PtCuAl3 [P3m1] was studied in EAM (force field) (remark: doubtful: it relaxed to a cell whose proportions differ from the given one's by over 8%), where its unit cell volume equals 78.94 Å³ and its number of atoms in the cell equals 5.
Ti3RuRh2 [P4/mmm] was studied in HSEsol, where its cell volume (6 atoms) equals 84.89 Å³ and its volume per atom equals 14.15 Å³.
Within GGA-PBEsol, MoRuCu [I4mm] is found to have a volume of the conventional unit cell (Z = 2) of 80.86 Å³.
CaHfO₂F₂ [R3m, no. 160] was studied in GGA-PBE, where its conventional cell volume (hexagonal axes) equals 226.0 Å³ and its number of formula units Z equals 3.
Cr₃Pt₅ [Cmmm, no. 65] was studied in r2SCAN+rVV10, where its cell volume V (Z = 2) equals 234.3 Å³ and its volume per atom equals 14.64 Å³.
Within HSE, CaAuCu [Imm2, no. 44] is found to have a cell volume V (12 atoms) of 250.6 Å³.
Within GGA-PBEsol, Fe2ZrGa2 [I4/mmm] is found to have a unit cell volume (10 atoms) of 149.0 Å³.
SnPt₄S₄Se₆ [P3m1, no. 156] was studied in r2SCAN+D3(BJ), where its cell volume V equals 314.7 Å³ and its number of formula units Z equals 1.
BaMn₂Sb₂ [I4/mmm, no. 139] was studied in GGA-PBEsol (remark: not the ground state), where its unit-cell volume equals 247.1 Å³, its number of formula units Z equals 2 and its volume per atom equals 24.71 Å³.
Ga₂Al₂N₃P [Cm, no. 8] was studied in HSE03+SOC, where its conventional cell volume equals 208.7 Å³ and its number of formula units Z equals 2.
NaSrBi2 [P4/nmm] was studied in r2SCAN+rVV10, where its cell volume V equals 269.9 Å³, its number of formula units Z equals 2 and its volume per atom equals 33.74 Å³.
Within GGA-PBEsol, FrCdCl₃ [Pm-3m, no. 221] is found to have a cell volume V of 142.9 Å³ and a number of formula units Z of 1.